DFT results

Crystal  Symmetry  Functional  Electronic mean free path ℓ at T = 300 K [nm]
B6 Sc1 Ti2  P6/mmm  phonons alone in PBEsol, at 300 K  24.3
Zr2InN MAX phase  -  phonons alone in r2SCAN, at 300 K  6.61